Within r²SCAN+rVV10 with dielectric-dependent hybrid r²SCAN band edges, a P-4m2 InGaP2(100) [zincblende (110)]/F-43m GaP(110) junction (remark: not checked against measurements) is found to have a valence band offset Ev(film) − Ev(substrate) of 0.21 eV and a conduction band offset Ec(film) − Ec(substrate) of -0.19 eV.

a P2_12_12_1 BaSiO3(001)/P6_3/mmc BN(0001) junction was studied in r²SCAN+rVV10 with HSE06 band edges, where its valence band offset Ev(film) − Ev(substrate) equals 0.07 eV and its conduction band offset Ec(film) − Ec(substrate) equals 1.01 eV.

Within r²SCAN+rVV10 with HSE06 band edges, a F-43m GaAs(110)/Fm-3m CrN(100) junction is found to have a valence band offset Ev(film) − Ev(substrate) of 0.27 eV and a conduction band offset Ec(film) − Ec(substrate) of -0.04 eV.

an I-42d CdSnP2(110)/I-42d CuAlTe2(110) junction, fit 3 was studied in r²SCAN+rVV10 with HSE06 band edges (remark: this method missed its lab check), where its valence band offset Ev(film) − Ev(substrate) equals -0.21 eV and its conduction band offset Ec(film) − Ec(substrate) equals -1.12 eV.

a Pnma LaGaO3(100)/Ia-3 La2O3(110) junction was studied in r²SCAN+rVV10 with HSE06 band edges, where its valence band offset Ev(film) − Ev(substrate) equals -0.30 eV and its conduction band offset Ec(film) − Ec(substrate) equals 0.30 eV.

Within r²SCAN+rVV10 with HSE06 band edges, a Pnma YF3(010)/R-3m RbLaO2(10-14) junction is found to have a valence band offset Ev(film) − Ev(substrate) of -3.77 eV and a conduction band offset Ec(film) − Ec(substrate) of 1.80 eV.

a P-3m1 SrMg2As2(0001)/P-3m1 CaMg2As2(0001) junction, fit 2 was studied in r²SCAN+rVV10 with HSE06 band edges, where its valence band offset Ev(film) − Ev(substrate) equals -0.0752 eV and its conduction band offset Ec(film) − Ec(substrate) equals -0.0596 eV.

an I-42d ZnSnP2(101)/I-42d ZnGeAs2(101) junction, fit 3 was studied in DFT-HSE06 (remark: not checked against measurements), where its valence band offset Ev(film) − Ev(substrate) equals -0.41 eV and its conduction band offset Ec(film) − Ec(substrate) equals 0.26 eV.

Within r²SCAN+rVV10 with HSE06 band edges, a Fm-3m MnSe(100)/Fm-3m CdO(100) junction is found to have a valence band offset Ev(film) − Ev(substrate) of 1.22 eV and a conduction band offset Ec(film) − Ec(substrate) of 2.53 eV.

Within r²SCAN+rVV10 with HSE06 band edges, a P4/nmm PbClF(001)/P4mm BaTiO3(100) junction is found to have a valence band offset Ev(film) − Ev(substrate) of -1.31 eV and a conduction band offset Ec(film) − Ec(substrate) of -0.311 eV.

Within r²SCAN+rVV10 with HSE06 band edges, a P4/nmm Ba2OTe(001)/Pnma ScAlO3(100) junction is found to have a valence band offset Ev(film) − Ev(substrate) of 2.97 eV and a conduction band offset Ec(film) − Ec(substrate) of -1.15 eV.

an I-42d MgSiAs2(110)/I-42d CuGaSe2(110) junction was studied in r²SCAN+rVV10 (remark: this method missed its lab check), where its valence band offset Ev(film) − Ev(substrate) equals -0.52 eV and its conduction band offset Ec(film) − Ec(substrate) equals 0.36 eV.

a F-43m BeTe(110)/P2_1/c La2Si2O7(011) junction was studied in r²SCAN+rVV10 with HSE06 band edges, where its valence band offset Ev(film) − Ev(substrate) equals 1.71 eV and its conduction band offset Ec(film) − Ec(substrate) equals -2.85 eV.

Within r²SCAN+rVV10 with HSE06 band edges, a R-3m TlBiTe2(01-12)/R-3m KNdS2(10-14) junction (remark: 4f levels left out) is found to have a valence band offset Ev(film) − Ev(substrate) of 0.462 eV and a conduction band offset Ec(film) − Ec(substrate) of -2.41 eV.

Within r²SCAN+rVV10 with HSE06 band edges, a Fm-3m HfO2(110)/R3m BaTiO3(11-20) junction is found to have a valence band offset Ev(film) − Ev(substrate) of 0.12 eV and a conduction band offset Ec(film) − Ec(substrate) of 1.88 eV.

Within r²SCAN+rVV10 with HSE06 band edges, Fm-3m Li2S(111) on Fm-3m Na2Se(111) is found to have a valence band offset Ev(film) − Ev(substrate) of -0.58 eV and a conduction band offset Ec(film) − Ec(substrate) of 0.80 eV.

Within r²SCAN+rVV10 with HSE06 band edges, an I-42d AgInS2(110)/F-43m AlAs(110) junction (remark: not checked against measurements) is found to have a valence band offset Ev(film) − Ev(substrate) of -0.58 eV and a conduction band offset Ec(film) − Ec(substrate) of -1.10 eV.

Within r²SCAN+rVV10 with HSE06 band edges, a Pnma Sr2Si(001)/C2/m As2Te3(100) junction is found to have a valence band offset Ev(film) − Ev(substrate) of 0.400 eV and a conduction band offset Ec(film) − Ec(substrate) of 0.526 eV.

Within r²SCAN+rVV10 with HSE06 band edges, a Fm-3m CaTe(100)/Fm-3m CaF2(111) junction is found to have a valence band offset Ev(film) − Ev(substrate) of 5.76 eV and a conduction band offset Ec(film) − Ec(substrate) of -1.71 eV.

an I4/mmm Ba2ZrO4(001)/P4_2/nmc ZrO2(001) junction was studied in r²SCAN+rVV10 with HSE06 band edges, where its valence band offset Ev(film) − Ev(substrate) equals 3.77 eV and its conduction band offset Ec(film) − Ec(substrate) equals 2.69 eV.

Within r²SCAN+rVV10 with HSE06 band edges, an Ibam SiSe2(010)/F-43m LuNiSb(110) junction is found to have a valence band offset Ev(film) − Ev(substrate) of -1.47 eV and a conduction band offset Ec(film) − Ec(substrate) of 0.838 eV.

Within r²SCAN+rVV10 with HSE06 band edges, a Cc Ga2Se3(010)/Fm-3m CeO2(110) junction is found to have a valence band offset Ev(film) − Ev(substrate) of 2.46 eV and a conduction band offset Ec(film) − Ec(substrate) of 1.04 eV.

a Fm-3m CaSe(100)/Fd-3m Si(110) junction, fit 2 was studied in r²SCAN+rVV10 with HSE06 band edges, where its valence band offset Ev(film) − Ev(substrate) equals -1.46 eV and its conduction band offset Ec(film) − Ec(substrate) equals 0.270 eV.

Within r²SCAN+rVV10, a F-43m AlP(110)/I-42d CuAlSe2(110) junction, fit 2 (remark: this method missed its lab check) is found to have a valence band offset Ev(film) − Ev(substrate) of -0.68 eV and a conduction band offset Ec(film) − Ec(substrate) of -0.32 eV.